Ca3SrBa2 (Cmmm) | DFT-r2SCAN | average Bader charge of Ba: 0.58 e | average Bader charge of Sr: 0.72 e | average Bader charge of Ca: -0.63 e
TiSi2-type titanium digermanide, -0.5% uniaxial strain along [001] | DFT-HSE06 | calculated band gap: 0.00 eV [measured: unstrained TiGe2 (Fddd): band gap 0 eV (metallic, no gap)]
BiPd6Se (R-3m) | DFT-r2SCAN | EFG tensor eigenvalue V_zz for Bi: 0.94 ×10²¹ V/m² | Bi-site field-gradient asymmetry parameter: 0.00 | magnitude of the Bi quadrupole coupling constant: 9.59 MHz | highest-frequency Bi NQR line: 1.60 MHz | EFG tensor eigenvalue V_zz for Se: -3.51 ×10²¹ V/m² | Se-site field-gradient asymmetry parameter: 0.00
Ca3Pd2Al3 (Pnma) | DFT-r2SCAN | calculated band gap: 0.00 eV
Er2HoCs3Te6 (C2/m) | r²SCAN+rVV10 (remark: 4f levels left out) | E_above_hull: 0.0 meV per atom | ρ: 6.03 g/cc | formation energy with SOC: -1.631 eV atom⁻¹
W2Ru5ZnB2 (P4/mbm) | DFT-r2SCAN | n(B 2p) per atom summed over filled states: 2.5 | barycentre of the filled part of the B 2p band referenced to the Fermi energy: -4.84 eV
Zn2AuLa6 (Fmmm) | DFT-r2SCAN | Zn atomic magnetic moment μ(Zn): -0.07 μ_B
Zn3BeTe4 (P-43m), Te on Zn's site, in the growth that favours it most | r²SCAN+rVV10 with HSE06 band edges | formation energy (charge +3, Fermi level at VBM): 2.23 eV | formation energy (charge +2, Fermi level at VBM): 1.29 eV | formation energy (charge +1, Fermi level at VBM): 1.52 eV | formation energy (charge 0, Fermi level at VBM): 2.08 eV | formation energy (charge -1, Fermi level at VBM): 3.55 eV | formation energy (charge -2, Fermi level at VBM): 5.04 eV
Ag2ZrMg (P4/mmm) | DFT-r2SCAN | reflectance at a wavelength of 450 nm: 43 % | reflectance at a wavelength of 550 nm: 41 % | reflectance at a wavelength of 633 nm: 52 % | reflectance at a wavelength of 650 nm: 56 %
InSe3 (P1) | r²SCAN and r²SCAN+rVV10 (remark: signs depend on the cell's orientation) | electronic part of the linear electro-optic coefficient r11: 3.79 pm/V | electronic part of the linear electro-optic coefficient r22: -2.35 pm/V | electronic part of the linear electro-optic coefficient r21: -1.62 pm/V | electronic part of the linear electro-optic coefficient r42: 2.32 pm/V | electronic part of the linear electro-optic coefficient r32: -1.26 pm/V | electronic part of the linear electro-optic coefficient r23: 2.75 pm/V
SrCuMn2F8 (Cmmm) | PBEsol+DMFT | largest lasting magnetic moment of any d shell in the paramagnetic regime: 4.909 μ_B | largest instantaneous d-shell moment m_inst: 4.918 μ_B
KLi3O2 (P21/c) | r²SCAN shifted to the HSE06 gap | static refractive index n(0): 1.65 | ε_inf: 2.71 | refractive index at 589 nm: 1.67 | double refraction at long wavelengths: 0.071 | 589 nm birefringence: 0.080 | V-number: 36
BaCaZnP2 (Cmc21), electrons | r²SCAN+SOC (remark: The undoped crystal's own electrons and holes change the coefficient by 10 μV/K or more up to 10¹⁸ per cm³ at 900 K, and the second set's often at heavier doping and lower temperature too. Those values hang on the gap, and on giving electrons and holes the same relaxation time. r2SCAN usually makes a gap too narrow. HSE06 gives these bands a gap of 1.18 eV) | thermoelectric power (TEP) at 300 K with doping of 1e+18 per cubic centimetre: -398 μV/K | thermoelectric power (TEP) at 300 K with doping of 1e+19 per cubic centimetre: -208 μV/K | thermoelectric power (TEP) at 300 K with doping of 1e+20 per cubic centimetre: -68 μV/K
ordered Hg0.25Zn0.75S0.75Te0.25 (R3m), +1.6% uniaxial strain along [1-100] | r²SCANh+SOC | E_strained − E_unstrained: 1.208 meV per atom | uniaxial stress (tension positive): 1.153 GPa
InPtMg2 (P4/mmm) | DFT-r2SCAN | EFG tensor eigenvalue V_zz for Mg: 0.43 ×10²¹ V/m² | Mg-site field-gradient asymmetry parameter: 0.00 | magnitude of the Mg quadrupole coupling constant: 2.07 MHz | highest-frequency Mg NQR line: 0.621 MHz
SnIn2MgN4 (I-42m) | DFT-PBEsol | elastic Debye temperature θ_D: 412.4 K
C13H7F4N (P21) | DFT-HSE06 | calculated band gap: 3.04 eV
chalcopyrite copper aluminum disulfide, Cu 2p3/2 photoelectron line | DFT-HSE06 | VBM-referenced binding energy (BE): 929.36 eV
Co4SmB (P6/mmm) | DFT-r2SCAN | reflectance at a wavelength of 450 nm: 54 % | reflectance at a wavelength of 550 nm: 57 % | reflectance at a wavelength of 633 nm: 60 % | reflectance at a wavelength of 650 nm: 61 %
CuAuSr2 (Amm2) | DFT-PBEsol | D(E) averaged from about 0.2 eV below to about 0.2 eV above E_F: 0.551 states/eV per atom | ⟨v_F⟩: 5.096 10⁵ m/s | G_H: 18.57 GPa | Young's modulus (Voigt–Reuss–Hill average): 47.74 GPa | unscreened plasma energy averaged over polarisation directions: 4.165 eV | direction-averaged ρλ: 17.06 10⁻¹⁶ Ω m²
K4H2ClBr (P2/m), at 8 GPa | DFT-r2SCAN | wavenumber of the lowest-lying optical phonon at the Brillouin zone centre (negative if imaginary): 37.28 cm⁻¹ | mean clamped-ion dielectric constant: 2.741 | zero-frequency electronic refractive index (directional average): 1.656
CaSiH6 (R-3) | DFT-r2SCAN | average electron effective mass: 0.42 m_0
VIrPd (P63/mmc) | DFT-PBEsol | ΔH_f: -0.20 eV atom⁻¹
HfRuRhGa (F-43m), +1.5% biaxial strain in the (001) plane | DFT-HSE06 | calculated band gap: 0.00 eV
c-indium oxide, (Ge_In–Ti_In) defect complex | DFT-HSE06 | total magnetisation (charge state +2): 0 μ_B
ScLaTeO6(10-10) surface (P-31c), top layer Sc (out of ScTe), then 2 O, 2 O, Te (out of ScTe) and 2 O | DFT-r2SCAN | surface formation energy: 1.27 J/m2
Zn2Cu9La (I41/amd) | DFT-r2SCAN | EFG tensor eigenvalue V_zz for La: 0.84 ×10²¹ V/m² | La-site field-gradient asymmetry parameter: 0.00 | magnitude of the La quadrupole coupling constant: 4.19 MHz | highest-frequency La NQR line: 0.897 MHz | EFG tensor eigenvalue V_zz for Zn: -2.39 ×10²¹ V/m² | Zn-site field-gradient asymmetry parameter: 0.53
rhombohedral LaCuO3 (01-12) on top of orthorhombic MoO3 (100) | r²SCAN+rVV10 | minimum interfacial distance: 2.53 Å | interface dipole potential step ΔV: -3.15 eV
NaNbN2 (R-3m) | r²SCAN+SOC | intrinsic electrical conductivity in the a direction divided by the relaxation time at 600 K: 5.5e-05 ×10¹⁸ per Ω m s | intrinsic electrical conductivity in the a direction divided by the relaxation time at 900 K: 0.0074 ×10¹⁸ per Ω m s | conductivity-to-relaxation-time ratio (undoped, c direction, 600 K): 1e-05 ×10¹⁸ per Ω m s | conductivity-to-relaxation-time ratio (undoped, c direction, 900 K): 0.0018 ×10¹⁸ per Ω m s
Sr2ZrSnO6 (P21/c) | DFT-r2SCAN | K/G: 1.84 | speed of sound (longitudinal): 6.91 km/s | transverse sound velocity: 3.88 km/s | mean sound speed: 4.32 km/s | Θ_D: 539 K | κ_min: 1.4 W/(m·K)
ordered Mg0.2Zn0.8MoAl2 (I4/m) | DFT-r2SCAN | ρ: 5.80 g/cc | energy relative to competing phases: 30 meV per atom | cohesive energy (E_coh): 3.86 eV atom⁻¹ | total density of states (TDOS) at E_F: 0.07 per eV per atom
Fe2ScGeC (Cmcm) | DFT-r2SCAN | calculated band gap: 0.00 eV